Simulation summary

La2Zr2O7 (space group Cmc21), holes
functional: HSE06 with spin–orbit coupling
remark: The holes are so heavy that they may hop rather than move in bands, which the calculation assumes
highest power factor over relaxation time (300 K): 10 ×10¹⁰ W/(m K² s)
highest power factor over relaxation time (600 K): 14 ×10¹⁰ W/(m K² s)
highest power factor over relaxation time (900 K): 15 ×10¹⁰ W/(m K² s)

Cd2Zn3S2Se3 (space group Imm2), (001) plane strained biaxially by +1.5%
functional: HSE
calculated band gap: 2.0 eV

SrLa2O4 (space group Pnma)
functional: r²SCAN with spin–orbit coupling
valence spin splitting: 0.00 meV
valence spin splitting coefficient α: 0.00 eV Å
conduction spin splitting: 0.00 meV
conduction spin splitting coefficient α: 0.00 eV Å

MnV2O4F2 (space group P42/mnm)
functional: r²SCAN+U
density: 4.49 g/cm³
energy above competing phases: 74 meV/atom

MgNb2Ir3Sb3 (space group Cc)
functional: r²SCAN
shear modulus: 72.5 GPa
Young's modulus: 189 GPa
Poisson ratio: 0.31
density: 10.6 g/cm³
hydrostatic bulk modulus: 163 GPa
universal anisotropy index: 0.05

BaMn2NAs (space group I4mm)
functional: HSE
remark: doubtful: it relaxed to a cell whose proportions differ from the given one's by over 8%
lowest optical phonon at the zone centre (negative if imaginary): 81.26 cm⁻¹

FeAgAl2 (space group P4/mmm)
functional: r²SCAN
shear modulus: 63.5 GPa
Young's modulus: 162 GPa
Poisson ratio: 0.27
density: 6.46 g/cm³
hydrostatic bulk modulus: 119 GPa
universal anisotropy index: 1.7

Nb3W(PO4)6 (space group R3)
functional: r²SCAN+rVV10
remark: with most of the surface rearranged
elongation of the equilibrium shape: 1
flatness of the equilibrium shape: 1.234
share of the equilibrium shape on its main form of face: 53 %
mean surface energy of the equilibrium shape: 0.92 J/m²
formation energy of a 5 nm particle: -2.420 eV per atom
sphericity of the equilibrium shape: 0.92

PmTm3S6 (space group P21/m)
functional: r²SCAN shifted to the HSE06 gap
remark: 4f levels left out
calculated onset above band gap: 0.66 eV
onset of direct absorption at 10 per μm: 3.84 eV
direct absorption at 589 nm: 0.045 per μm
efficiency of an ideal solar cell 0.5 μm thick by direct absorption: 10.1 %

Lu2Hf2O7 (space group C2/m)
functional: r²SCAN
net moment: 0.0 μB per atom

SC16 GaAs (space group Pa-3), P_{Ga} defect, 1/16 substitution
functional: PBEsol+D3(BJ)
remark: doubtful: it includes the strain energy of another functional's geometry
substitution energy: 1.3 eV

Sr10MgRu4O20 (space group I4/m)
functional: r²SCAN
highest phonon frequency: 933 cm-1
highest longitudinal phonon frequency at gamma: 933 cm-1
mean phonon frequency: 298 cm-1
Debye temperature of the mean phonon frequency: 572 K
widest phonon gap: 18 cm-1
zero point energy: 55.5 meV/atom

InGe2Te3(112) (space group Immm)
functional: r²SCAN+rVV10
surface energy: 0.4 J/m²

Ba6Au5P (space group Immm)
functional: r²SCAN
volume: 31 Å³ per atom

Rh3SnH (space group Pm-3m)
functional: r²SCAN
nearest neighbours (Rh–H): 1.98 Å
nearest neighbours (Rh–Sn): 2.81 Å

alpha-HfW2O8, H_{i} defect
functional: r²SCAN with HSE06 band edges
transition level above valence band (+1/0): 4.09 eV
transition level below conduction band (+1/0): 1.34 eV
transition level above valence band (0/-1): 4.29 eV
transition level below conduction band (0/-1): 1.15 eV

Ba2AcNpN4 (space group P2/m)
functional: r²SCAN
nearest neighbours (Np–N): 2.10 Å
nearest neighbours (Ac–N): 2.64 Å
nearest neighbours (Ba–N): 2.83 Å

Sc6CoTe2 (space group P-62m)
functional: r²SCAN
volume: 22 Å³ per atom

Ti0.75Sc0.25B2 (space group P6/mmm), random alloy
functional: r²SCAN
mean nearest neighbour distances (Ti–B): 2.41 Å
mean nearest neighbour distances (Sc–B): 2.43 Å

CuAlTe2(001)/monoclinic Ga2O3(100) junction
functional: r²SCAN+rVV10
work of separation: 0.188 J/m²
shortest distance across: 3.25 Å
interface dipole: -0.366 eV

BaCdCl4 (space group P4/nbm)
functional: r²SCAN+rVV10
shear modulus: 8 GPa
Young's modulus: 23 GPa

Pr5Si2O8(SeO3)3F (space group P-1), P_{Si} defect, 2i site at (0.12, 0.72, 0.38)
functional: HSE
remark: 4f levels left out
transition level above valence band (+1/-1): 3.85 eV
transition level below conduction band (+1/-1): 1.73 eV

Mg2Zn4Ga5 (space group Immm)
functional: r²SCAN
colour CIELAB (L*): 93
colour CIELAB (a*): 1
colour CIELAB (b*): -1
colour CIELAB (C*): 1

Nb2MoGa2 (space group P4/mbm)
functional: r²SCAN
energy of formation: -0.3 eV per atom

BiInO3 (space group Pna21), Cl_{O} defect, Wyckoff position 4a (0.17, 0.16, 0.23)
functional: r²SCAN with HSE06 band edges
unpaired electrons (charge +1): 0.00
unpaired electrons (charge 0): 1
unpaired electrons (charge -1): 0.00

Pd(100)/SrPd2(100) junction, lattice match 2
functional: r²SCAN+rVV10
work of separation: 3.07 J/m²
shortest distance across: 2.72 Å
contact potential: 1.31 eV

CaPt3P (space group I4mm), neutral Ca_{i} defect, 25-atom supercell
functional: r²SCAN+SOC
density of states within about 0.4 eV of the Fermi level: 0.354 states/eV per atom

alpha-LiBO2
functional: vdW-DF3-opt2
energy of formation: -2.5 eV per atom
experimental value: formation enthalpy = -1032.2 kJ/mol (298.15 K)

Y2Mo4O15 (space group P21/c)
functional: vdW-DF2
energy of formation: -2.8 eV per atom

Sr2PdCuGa4 (space group Amm2)
functional: r²SCAN
field gradient Vzz (Pd): 6.16 ×10²¹ V/m²
field gradient's asymmetry (Pd): 0.21
quadrupole coupling size (Pd): 98.2 MHz
highest NQR line (Pd): 29.2 MHz
field gradient Vzz (Cu): -2.21 ×10²¹ V/m²
field gradient's asymmetry (Cu): 0.86

NbPd6Au (space group P4/mmm)
functional: r²SCAN
absorption of a small sphere in water (400 to 700 nm): 9.7 μm²/μm³
absorption of a small sphere in water (700 to 1350 nm): 2.7 μm²/μm³

NiCu15 (space group P-6m2)
functional: r²SCAN
reflectance (450 nm): 61 %
reflectance (550 nm): 66 %
reflectance (633 nm): 69 %
reflectance (650 nm): 69 %